Computed values

formula & symmetry & functional & remark & result \\
\hline
Be2Br3I & Cm & LDA & - & conventional cell volume 319.7 Å³; number of formula units Z 2; volume per atom 26.64 Å³ \\
Zr$_2$Co & I4/mcm & LDA & - & conventional cell volume 205.6 Å³; number of formula units Z 4 \\
Sn4Se3S3 & P2/m & LDA & - & conventional cell volume 230.7 Å³; number of formula units Z 1 \\
ZrTiZn$_2$Cu$_2$In$_2$ & P-4m2 & HSE06 & - & conventional cell volume 132.8 Å³; number of formula units Z 1 \\
rutile-type tungsten dioxide & - & PBEsol & - & conventional cell volume (6 atoms) 66.04 Å³ \\
GdNiAs & F-43m & r2SCAN & - & conventional cell volume 228.4 Å³; number of atoms in the cell 12 \\
Cs$_2$In$_3$ & I4/mmm & PET-OMat-S (machine-learned potential) & - & conventional cell volume (Z = 4) 881.6 Å³ \\
LiYS$_2$ & R-3m & PET-OMat-S (machine-learned potential) & - & conventional cell volume (hexagonal axes) 244.9 Å³; number of atoms in the cell 12; volume per atom 20.40 Å³ \\
As (arsenic) & P4$_2$/mnm & rev-vdW-DF2 & doubtful & conventional cell volume (4 atoms) 83.21 Å³ \\
SnTe (tin(II) telluride) & P2$_1$3 & r2SCAN+rVV10 & - & conventional cell volume (64 atoms) 2099 Å³ \\
Sr$_2$ZrSnO$_6$ & P4/m & PBEsol & - & conventional cell volume (10 atoms) 134.7 Å³; volume per atom 13.47 Å³ \\
CsLiZrSe$_3$ & Cmcm & r2SCAN & - & conventional cell volume 664.8 Å³; number of atoms in the cell 24 \\